First-principles data

r2SCAN+rVV10, harmonic, at constant volume run on Bi₄(P₂Se₆)₃ (P2₁/c) finished: constant-volume heat capacity at 298 K (r2SCAN, harmonic approximation) = 641 J/(mol K)
r2SCAN, harmonic, at constant volume run on Y₃Pd₄ (R3̄) finished: constant-volume heat capacity at 298 K (r2SCAN, harmonic approximation) = 170.1 J/(mol K)
r2SCAN+rVV10, harmonic, at constant volume run on Mg₂S₂Cl₃ (P1̄) finished: constant-volume heat capacity at 298 K (r2SCAN, harmonic approximation) = 157.5 J/(mol K)
r2SCAN, harmonic, at constant volume run on La2Ir2O7 (Fd-3m) finished: constant-volume heat capacity at 298 K (r2SCAN, harmonic approximation) = 217 J/(mol K)
r2SCAN, harmonic, at constant volume run on La₃RuIn (P6₃/mmc) finished: constant-volume heat capacity at 298 K (r2SCAN, harmonic approximation) = 123.0 J/(mol K)
r2SCAN+rVV10, harmonic, at constant volume run on Zn3Sn2P4Te (I-4m2) finished: constant-volume heat capacity at 298 K (r2SCAN, harmonic approximation) = 226 J/(mol K)
r2SCAN+rVV10, harmonic, at constant volume run on Sr₂Pt₂Cd (Immm) finished: constant-volume heat capacity at 298 K (r2SCAN, harmonic approximation) = 122.0 J/(mol K)
r2SCAN, harmonic, at constant volume run on SrGa₂ (P6/mmm) finished: constant-volume heat capacity at 298 K (r2SCAN, harmonic approximation) = 72.3 J/(mol K)
r2SCAN, harmonic, at constant volume run on Sc₅O₅N (C2/m) finished: constant-volume heat capacity at 298 K (r2SCAN, harmonic approximation) = 213 J/(mol K)
r2SCAN+rVV10, harmonic, at constant volume run on BaY₂Se₄ (Pnma) finished: constant-volume heat capacity at 298 K (r2SCAN, harmonic approximation) = 168.7 J/(mol K)
r2SCAN, harmonic, at constant volume run on HfTaWB₂ (Amm2) finished: constant-volume heat capacity at 298 K (r2SCAN, harmonic approximation) = 99.0 J/(mol K)
r2SCAN, harmonic, at constant volume run on LuRhO3 (Pnma) finished: constant-volume heat capacity at 298 K (r2SCAN, harmonic approximation) = 96.0 J/(mol K)
r2SCAN, harmonic, at constant volume run on zircon-type ZrSiO₄ finished: constant-volume heat capacity at 298 K (r2SCAN, harmonic approximation) = 99.0 J/(mol K) [expt.: heat capacity = 98.4 J/(mol K) (zircon, 298 K)]
r2SCAN+rVV10, harmonic, at constant volume run on Na2PtTe2 (Cmc21) finished: constant-volume heat capacity at 298 K (r2SCAN, harmonic approximation) = 121.0 J/(mol K)
r2SCAN, harmonic, at constant volume run on Rh₃Sn₂ (P3̄m1) finished: constant-volume heat capacity at 298 K (r2SCAN, harmonic approximation) = 118.5 J/(mol K)
r2SCAN+rVV10, harmonic, at constant volume run on YCd2AsSe2 (P-3m1) finished: constant-volume heat capacity at 298 K (r2SCAN, harmonic approximation) = 144.6 J/(mol K)
r2SCAN+rVV10, harmonic, at constant volume run on In₃Te₄ (R3̄m) finished: constant-volume heat capacity at 298 K (r2SCAN, harmonic approximation) = 171.5 J/(mol K)
r2SCAN+rVV10, harmonic, at constant volume run on Ag₂CuSbTe₄ (I4̄2m), element: Te finished: constant-volume heat capacity at 298 K (r2SCAN, harmonic approximation) = 194.4 J/(mol K)
r2SCAN, harmonic, at constant volume run on Ti₉O₂N₄ (P3̄c1) finished: constant-volume heat capacity at 298 K (r2SCAN, harmonic approximation) = 286 J/(mol K)
r2SCAN, harmonic, at constant volume run on CaAl2Si2-type BaMg₂As₂ finished: constant-volume heat capacity at 298 K (r2SCAN, harmonic approximation) = 117.5 J/(mol K)
r2SCAN, harmonic, at constant volume run on Th₃Pd₂Si₄ (C2/m) finished: constant-volume heat capacity at 298 K (r2SCAN, harmonic approximation) = 207.0 J/(mol K)
r2SCAN+rVV10, harmonic, at constant volume run on In3Se4 (R-3m) finished: constant-volume heat capacity at 298 K (r2SCAN, harmonic approximation) = 168.7 J/(mol K)
r2SCAN, harmonic, at constant volume run on CuAu-ordered CuAlSe₂ finished: constant-volume heat capacity at 298 K (r2SCAN, harmonic approximation) = 91.6 J/(mol K)
r2SCAN, harmonic, at constant volume run on ErCo3Ga2 (P6/mmm) finished: constant-volume heat capacity at 298 K (r2SCAN, harmonic approximation) = 141.0 J/(mol K)